- CoS2 (space group Pa-3): HSE06 spin moment of Co 1.04 μB [experiment: ordered moment = 0.882 μB (pyrite type, single crystal, for Co, 20 K, unpolarised neutron diffraction)]
- spinel Co3O4: PBE spin moment of Co 2.13 μB [experiment: ordered moment = 3.25 μB (for Co, 4.2 K, Co2+ site)]
- inverse spinel CoGa2O4 (space group Imma): r2SCAN+D3 spin moment of Co 2.52 μB